Computed values

Q: What does r2SCAN+rVV10 give for C13H10Ag3As2NO5 (space group #2)?
A: The electron effective mass m* is 1.90 m_0.

Q: What does HSE06 hybrid DFT give for MgLi2SiS2Se2 (space group #5)?
A: The electron effective mass m* is 0.30 m_0.

Task: estimate the r2SCAN+rVV10 result for RbScGeS4 (space group #11).
Answer: electron effective mass m* 1.10 m_0

Q: What does rVV10 give for a free-standing 2D crystal of Te2As2S (space group #166) (2 layers)?
A: The electron effective mass m* is 0.08 m_0.

Task: estimate the LAK result for Al3PAs2 (space group #156).
Answer: electron effective mass m* 0.41 m_0

Q: What does HSE06 + spin-orbit coupling give for B1 cadmium oxide?
A: The electron effective mass m* is 0.17 m_0.
Experiment gives it an electron mass of 0.3 m_e.

Task: estimate the r2SCAN+rVV10 result for KLi2AsSe4 (space group #121).
Answer: electron effective mass m* 0.52 m_0

Task: estimate the GLLB-SC result for Hf2ZrPtS8 (space group #12) (remark: doubtful).
Answer: electron effective mass m* 0.44 m_0

Task: estimate the DFT-LDA result for LiSrSb (space group #129) (remark: doubtful).
Answer: electron effective mass m* 0.51 m_0

Q: What does r2SCAN+U+rVV10 give for RbAgMnCl5 (space group C2/c)?
A: The electron effective mass m* is 1.30 m_0.

Task: estimate the MS0 result for MgPb6S7 (space group #12).
Answer: electron effective mass m* 0.23 m_0

Task: estimate the r2SCAN+rVV10 result for BiSbCl (space group C2/m).
Answer: electron effective mass m* 0.25 m_0

Q: What does DFT-LDA give for C4H12Br6O4Ta2 (space group #2) (at 1 GPa) (remark: doubtful)?
A: The electron effective mass m* is 5.61 m_0.

Task: estimate the r2SCAN+rVV10 result for CaSe4Br6 (space group #2).
Answer: electron effective mass m* 1.30 m_0

Task: estimate the r2SCAN+rVV10 result for K6HBr5 (space group #12).
Answer: electron effective mass m* 1.10 m_0

Task: estimate the r2SCAN-L result for Na4Be4AsP3 (space group #107).
Answer: electron effective mass m* 0.53 m_0

Task: estimate the r2SCAN meta-GGA result for VFeCoBe (space group #216).
Answer: electron effective mass m* 1.10 m_0

Task: estimate the r2SCAN meta-GGA result for Cd2V2O7 (space group C2/m).
Answer: electron effective mass m* 1.80 m_0

Q: What does PBEsol+D3 give for AgZnAsO4 (space group #82)?
A: The electron effective mass m* is 0.33 m_0.

Q: What does mBJ give for Ge2N2O (space group Cmc21) (+2% uniaxial strain along [010], other dimensions held)?
A: The electron effective mass m* is 0.38 m_0.

Task: estimate the r2SCAN+rVV10 result for C7H8N2O2 (space group P-1).
Answer: electron effective mass m* 6.70 m_0

Q: What does rVV10 give for C8H6N2O2S4 (space group #2)?
A: The electron effective mass m* is 0.92 m_0.

Q: What does r2SCAN meta-GGA give for CaAs4 (space group #14)?
A: The electron effective mass m* is 0.51 m_0.

Q: What does r2SCAN+U give for Rb3CaV2F9 (space group P-3m1)?
A: The electron effective mass m* is 0.50 m_0.

Task: estimate the r2SCAN+rVV10 result for Li3PaI7 (space group #8).
Answer: electron effective mass m* 18.00 m_0

Task: estimate the HSE06 hybrid DFT result for zinc thiogallate (space group #227).
Answer: electron effective mass m* 0.39 m_0

Task: estimate the optB86b-vdW result for Li2InCl3 (space group #71).
Answer: electron effective mass m* 0.57 m_0

Task: estimate the r2SCAN+D3(BJ) result for Ba3CdO4 (space group Cmmm).
Answer: electron effective mass m* 0.35 m_0

Q: What does r2SCAN+rVV10 give for Rb3Ce2NpS6 (space group #12)?
A: The electron effective mass m* is 0.80 m_0.

Task: estimate the r2SCAN+rVV10 result for Rb2OsBr4Cl2 (space group #12).
Answer: electron effective mass m* 13.00 m_0

Q: What does r2SCAN+rVV10 give for BaCuPS4 (space group I-4)?
A: The electron effective mass m* is 2.00 m_0.

Q: What does r2SCAN+rVV10 give for Cs2NpSe3 (space group C2/m)?
A: The electron effective mass m* is 20.00 m_0.